| formula | symmetry | case | functional | remark | result |
|---|---|---|---|---|---|
| tetragonal VSiSb | P4/nmm | (100) facet, slab thickness = 7.0 Å | r²SCAN | - | mean nearest-neighbor separation 2.558 Å; film thickness measured between the outermost atomic centers 5.535 Å; smallest interatomic separation 2.453 Å |
| trigonal Sc3Sb2Se | P-3m1 | cell parameters taken from Y3Sb2Se | r²SCAN | - | mean nearest-neighbor separation 3.024 Å; average Sc-site bond length (6 nearest neighbors) 3.033 Å |
| tetragonal Nb3Fe2Ni | I4/mmm | cell parameters taken from Hf3Fe2Ni | PBEsol | - | mean nearest-neighbor separation 2.659 Å; average Nb-site bond length (8 nearest neighbors) 2.696 Å |
| tetragonal ordered PbSe0.5Te0.5 | P4/nmm | +2.4% (001) biaxial strain, out-of-plane dimension fixed | HSE06 | - | mean nearest-neighbor separation 3.108 Å; min. Te–1NN distance 3.249 Å; distance from tellurium to the furthest atom in its first coordination sphere 3.312 Å |
| cubic MoMnAs | F-43m | (110) facet, slab thickness = 5.9 Å | r²SCAN | doubtful | mean nearest-neighbor separation 2.441 Å; film thickness measured between the outermost atomic centers 4.264 Å; smallest interatomic separation 2.391 Å |
| monoclinic Ca2NbN3 | C2/c | (001) facet, slab thickness = 7.9 Å | HSE06 | - | mean nearest-neighbor separation 2.043 Å; film thickness measured between the outermost atomic centers 7.425 Å; smallest interatomic separation 1.838 Å |
| orthorhombic Ta2Ti3C5 | Immm | (001) facet, slab thickness = 7.7 Å | r²SCAN | - | mean nearest-neighbor separation 2.109 Å; film thickness measured between the outermost atomic centers 6.162 Å; smallest interatomic separation 2.047 Å |
| orthorhombic scandium oxide | Pbcn | cell parameters taken from In2O3 | r²SCAN | - | mean nearest-neighbor separation 2.121 Å; average Sc-site bond length (6 nearest neighbors) 2.199 Å |
| orthorhombic Zr2Ru3GeSi3 | Amm2 | cell parameters taken from Zr2Ru3PdSi3 | r²SCAN | - | mean nearest-neighbor separation 2.514 Å; average Ge-site bond length (5 nearest neighbors) 2.567 Å |
| trigonal Zr2Pd3NiAl2 | P3m1 | (11-20) facet, slab thickness = 8.4 Å | r²SCAN | - | mean nearest-neighbor separation 2.539 Å; film thickness measured between the outermost atomic centers 6.366 Å; smallest interatomic separation 2.367 Å |
| tetragonal V5Mo4 | I4/mmm | (110) facet, slab thickness = 19.3 Å | r²SCAN | - | mean nearest-neighbor separation 2.603 Å; film thickness measured between the outermost atomic centers 17.29 Å; smallest interatomic separation 2.559 Å |
| monoclinic Ba2SrPbSe4 | P2/m | +2.25% (001) biaxial strain, out-of-plane dimension fixed | r²SCAN | - | mean nearest-neighbor separation 3.236 Å; min. Ba–1NN distance 3.325 Å; distance from barium to the furthest atom in its first coordination sphere 3.330 Å |
| monoclinic AuAlS2 | P2/c | (110) facet, slab thickness = 12.6 Å | HSE06 | - | mean nearest-neighbor separation 2.309 Å; film thickness measured between the outermost atomic centers 12.51 Å; smallest interatomic separation 2.158 Å |
| tetragonal SrIr2Si2 | I4/mmm | [100] axis strained by +3%, remaining dimensions unchanged | r²SCAN | - | mean nearest-neighbor separation 2.575 Å; min. Ir–1NN distance 2.397 Å; distance from iridium to the furthest atom in its first coordination sphere 2.440 Å |
| tetragonal WNi3Zn2 | P4/mmm | (101) facet, slab thickness = 5.1 Å | r²SCAN | - | mean nearest-neighbor separation 2.447 Å; film thickness measured between the outermost atomic centers 4.416 Å; smallest interatomic separation 2.402 Å |
| orthorhombic ordered Na2InP0.5Sb0.5 | Amm2 | cell parameters taken from Na4Ag2PSb | r²SCAN | - | mean nearest-neighbor separation 2.883 Å; average In-site bond length (4 nearest neighbors) 2.851 Å |
| monoclinic Ag2As2S7 | C2/m | cell parameters taken from Ag2P2S7 | r²SCAN | - | mean nearest-neighbor separation 2.215 Å; average As-site bond length (4 nearest neighbors) 2.177 Å |
| monoclinic calcium pyrotantalate | C2/m | (110) facet, slab thickness = 10.9 Å | HSE06 | - | mean nearest-neighbor separation 1.927 Å; film thickness measured between the outermost atomic centers 9.895 Å; smallest interatomic separation 1.822 Å |
| orthorhombic WPt3 | Pmmn | (100) facet, slab thickness = 9.1 Å | r²SCAN | - | mean nearest-neighbor separation 2.666 Å; film thickness measured between the outermost atomic centers 6.892 Å; smallest interatomic separation 2.608 Å |
| cubic Fe3In | Fm-3m | - | PBEsol | - | mean nearest-neighbor separation 2.572 Å; lattice constant a 5.941 Å; average In-site bond length (8 nearest neighbors) 2.572 Å |
| Ti2Pb3 | Fdd2 | on the lattice of Ti2In3 | r²SCAN | - | mean nearest-neighbor separation 2.853 Å; average Pb-site bond length (12 nearest neighbors) 3.074 Å |
| TiGeO4 | I41/a | on the lattice of HfGeO4 | r²SCAN | - | mean nearest-neighbor separation 1.846 Å; average Ti-site bond length (8 nearest neighbors) 2.175 Å |
| TiHfNiAu | P4mm | on the lattice of TiTaNiAu | r²SCAN | - | mean nearest-neighbor separation 2.642 Å; average Hf-site bond length (14 nearest neighbors) 2.917 Å |
| monoclinic VPtS4 | P2/m | cell parameters taken from NbPtS4 | rev-vdW-DF2 | - | mean nearest-neighbor separation 2.398 Å; average V-site bond length (6 nearest neighbors) 2.404 Å |
| Y4O | Pm-3m | on the lattice of La4O | r²SCAN | - | mean nearest-neighbor separation 2.816 Å; avg. 1NN shell distance (Y site) 3.319 Å |
| orthorhombic indium monosulfide | Pnnm | -4.5% (010) biaxial strain, out-of-plane dimension fixed | r²SCAN | - | mean nearest-neighbor separation 2.516 Å; min. S–1NN distance 2.516 Å; distance from sulfur to the furthest atom in its first coordination sphere 2.544 Å |
| cubic BaIr2 | P4332 | (001) facet, slab thickness = 10.0 Å | r²SCAN | - | mean nearest-neighbor separation 2.643 Å; film thickness measured between the outermost atomic centers 8.717 Å; smallest interatomic separation 2.348 Å |
| tetragonal ordered Ga0.5Al0.5Se | I4/mcm | +1.5% (001) biaxial strain, out-of-plane dimension fixed | HSE06 | - | mean nearest-neighbor separation 2.580 Å; min. Al–1NN distance 2.405 Å; distance from aluminum to the furthest atom in its first coordination sphere 2.405 Å |
| Ti2Rh3 | - | (001) surface slab, roughly 8 Å in thickness, outermost Rh sites occupied by Ni | PBEsol | - | mean nearest-neighbor separation 2.534 Å; distance between the outermost atomic planes 5.545 Å; distance from a substituent to the closest unsubstituted atom of the slab 2.488 Å |
| Cd2SnSiP4 | I-4 | (100) surface, 14.4 Å film | HSE06 | - | mean nearest-neighbor separation 2.361 Å; film thickness measured between the outermost atomic centers 14.37 Å; smallest interatomic separation 2.236 Å |
| orthorhombic CoNiFe6 | Cmmm | +6.75% [010]/[100] shear strain | r²SCAN | - | mean nearest-neighbor separation 2.386 Å; min. Fe–1NN distance 2.386 Å; distance from iron to the furthest atom in its first coordination sphere 2.544 Å |
| trigonal FrRb2Br3 | P-3m1 | (10-10) facet, slab thickness = 17.1 Å | HSE06 | - | mean nearest-neighbor separation 3.398 Å; film thickness measured between the outermost atomic centers 15.79 Å; smallest interatomic separation 3.204 Å |